Calculations on V2Co9Al in P4/mmm with r²SCAN yield a volume of the conventional unit cell (12 atoms) of 132.1 Å³.
Calculations on Fr2TlGdF6 in Fm-3m with r²SCAN yield a unit cell volume (40 atoms) of 933.2 Å³ and a volume per atom of 23.33 Å³.
With r²SCAN, we obtain for K8SnSb4 in Fd-3m a conventional cell volume of 4370 Å³ and a number of atoms in the cell of 104.
With rev-vdW-DF2, we obtain for MnBr2 in C2/m a volume of the conventional unit cell of 157.3 Å³ and a number of formula units Z of 2.
Calculations on Y2ZnSb4 in P-4m2 with PET-OMAD-S (machine-learned potential) yield a unit-cell volume (Z = 1) of 177.2 Å³.
Calculations on perovskite LuGaO3 in Pnma with HSE06 yield a unit cell volume (20 atoms) of 214.0 Å³.
With GGA-PBEsol, we obtain for BiFeO3 in R3c (remark: not the ground state) a unit cell volume (hexagonal axes, 30 atoms) of 345.5 Å³ and a volume per atom of 11.52 Å³.
With r²SCAN, we obtain for LaNi2Sb2 in I4/mmm a unit cell volume of 206.1 Å³ and a number of formula units Z of 2.
With r²SCAN, we obtain for Ba4Ga(CN2)N3 in P21/c a unit-cell volume (44 atoms) of 868.1 Å³.
With HSE06, we obtain for Cu2In3Sn2 in C2/m a volume of the unit cell of 306.7 Å³ and a number of formula units Z of 2.
Calculations on Ru2Rh2Co in Immm with GGA-PBEsol yield a conventional cell volume of 128.1 Å³, a number of atoms in the cell of 10 and a volume per atom of 12.81 Å³.
With PET-OMAD-S (machine-learned potential), we obtain for Y3AgZn2 in P-3m1 a cell volume (Z = 1) of 133.6 Å³.
With LDA, we obtain for AlVGe in P4/nmm a cell volume (Z = 2) of 88.94 Å³.
Calculations on MoGaAl in P-1 with r²SCAN yield a unit cell volume (6 atoms) of 91.20 Å³.
With HSE06, we obtain for TaWGe2Si2 in C2/m a unit cell volume (12 atoms) of 176.1 Å³ and a volume per atom of 14.68 Å³.
With r²SCAN, we obtain for Sr2ErGaS5 in Cmc21 a volume of the unit cell (Z = 4) of 857.5 Å³ and a volume per atom of 23.82 Å³.
With HSE06, we obtain for TaVGe2Si2 in C2/m a volume of the conventional unit cell of 172.5 Å³, a number of atoms in the cell of 12 and a volume per atom of 14.38 Å³.
Calculations on Pd4Ag2Hg in Immm with r2SCAN-L yield a unit cell volume of 234.1 Å³ and a number of atoms in the cell of 14.
With SevenNet-l3i5 (machine-learned potential), we obtain for TiTaO4 in P21/c a unit-cell volume (12 atoms) of 138.9 Å³.
Calculations on AcOI (actinium oxide iodide) in P4/nmm with r2SCAN+D4 yield a cell volume of 166.8 Å³ and a number of atoms in the cell of 6.
With r2SCAN+D3(BJ)-ATM, we obtain for Na2H2ClF3 in Pm a volume of the unit cell (8 atoms) of 109.5 Å³ and a volume per atom of 13.69 Å³.
Calculations on NaTaN2 in R-3m with LDA yield a unit cell volume (hexagonal axes, 12 atoms) of 137.8 Å³ and a volume per atom of 11.48 Å³.
With PET-OMat-S (machine-learned potential), we obtain for Ba2CPNI2 in Cm a unit cell volume (Z = 2) of 494.8 Å³.
With MACE-MPA-0 (machine-learned potential), we obtain for SrPtWO6 in P312 a unit cell volume (9 atoms) of 133.1 Å³.
Calculations on cubic SrTiO3 in Pm-3m with LDA yield a volume of the unit cell (Z = 1) of 57.59 Å³ and a volume per atom of 11.52 Å³.
Calculations on Pb4SSe2Te in P4/mmm with LDA yield a cell volume V of 224.4 Å³ and a number of formula units Z of 1.
With revPBE, we obtain for rock-salt lead(II) telluride in Fm-3m a volume of the conventional unit cell of 294.5 Å³ and a number of formula units Z of 4.
With MACE-MPA-0 (machine-learned potential), we obtain for ZrS2 (zirconium(IV) sulfide) in P21/m a cell volume V (6 atoms) of 125.3 Å³ and a volume per atom of 20.88 Å³.
With MACE-MPA-0 (machine-learned potential), we obtain for SrHfNi4Si4 in C2/m a conventional cell volume of 300.1 Å³, a number of atoms in the cell of 20 and a volume per atom of 15.01 Å³.
With r²SCAN, we obtain for hexagonal β-copper thiocyanate a volume of the unit cell of 135.7 Å³, a number of atoms in the cell of 8 and a volume per atom of 16.96 Å³.
With r²SCAN, we obtain for MgTiN2 in R-3m a unit cell volume (hexagonal axes, 12 atoms) of 117.0 Å³.
Calculations on Ca2BN2F in Pnma with PET-MAD-S 1.6 (machine-learned potential) yield a volume of the conventional unit cell of 333.0 Å³, a number of formula units Z of 4 and a volume per atom of 13.88 Å³.